According to r²SCAN+rVV10, CuPdCl6 (C2/m) has a net spin moment of 0.0 μ_B/atom.
According to HSEsol, YbVO4 (I41/amd) has a lattice constant a of 6.993 Å and a unit cell dimension c of 6.170 Å. As measured, it has a = 7.043, c = 6.247 Å.
According to r2SCAN, Nb5W5Mo2 (C2/m) has a spectral width of the indefinite-permittivity range of 0.00 eV and an average imaginary part of the interband relative permittivity (800–2500 nm) of 38.
At the r²SCAN with spin–orbit coupling level, KSbTeO6 (P312) shows a valence-band spin splitting of 3 meV and a spin splitting Δ_CB of 0.00 meV.
At the r²SCAN+rVV10 shifted to the HSE06 gap level, As2SeS2 (P21/c) shows a calculated absorption onset relative to the band gap of 0.62 eV, a photon energy at which the direct absorption coefficient reaches 10 μm⁻¹ of 2.84 eV, a direct contribution to the absorption coefficient at 589 nm of 0.087 per μm and a limiting efficiency of a 0.5-micrometre-thick solar cell based on the direct absorption spectrum of 11.1 %.
According to r²SCAN with HSE06 band edges, antisite sulfur on the tin sublattice (S_Sn) in Ga4SnS7 (Pc) (at the allowed chemical potentials that minimize its formation energy) has a defect formation energy with E_F halfway between the VBM and CBM of 1.85 eV.
According to r2SCAN, a (111) slab of B2 PdIn has a vacuum work function of 4.4 eV.
According to r²SCAN+rVV10, BaYTe2 (R-3m) has a N(E_F) of 0.45 per eV per atom.
According to r²SCAN+D3(BJ), Nb2MoWS6Se2 (P1) ((001)-plane biaxial strain: -3%) has a d_max from Nb to its first coordination shell of 2.599 Å and a lattice strain perpendicular to the (001) planes of 0.892 %.
At the r2SCAN level, N on S's site in 2H-WS2 (P63/mmc) shows a (0/−1) acceptor level above the valence band of 0.11 eV.
According to r²SCAN+rVV10, a (10-10) slab of K6Na3AlSb4 (P63/mmc) (terminated by Na over Al, from the bulk band edges) has a surface ionization potential (IP) of 2.9 eV.
According to r2SCAN, BaYb(CN2)Cl2 (Cm) has a Bader volume averaged over Ba sites of 25.7 Å³, a Bader volume averaged over Yb sites of 16.9 Å³, a Bader volume averaged over C sites of 6.8 Å³, a Bader volume averaged over N sites of 17.9 Å³ and a Bader volume averaged over Cl sites of 31.5 Å³.
At the r²SCAN with HSE06 band edges level, Er3Si5 on BeTe(110) (remark: this method failed a lab check: a barrier's change between two contacts on one III–V crystal; this method failed a lab check: a barrier's change between two nitrides or other such compounds on Si or Ge; 4f levels left out) shows an n-type Schottky barrier height of 1.74 eV and a p-type Schottky barrier height of 0.670 eV.
According to r²SCAN+rVV10, Y3InO (P-1) has a magnitude of the O quadrupole coupling constant of 0.591 MHz and a max. NQR freq. (O) of 0.163 MHz.
At the r2SCAN level, Pd2AuSn4 (C2/m) shows a shortest Pd–Sn distance of 2.69 Å and a shortest Au–Sn distance of 2.80 Å.
According to r2SCAN, Sr3Pd2Ag2Ge4 (Immm) has a N(E_F) of 0.48 per eV per atom.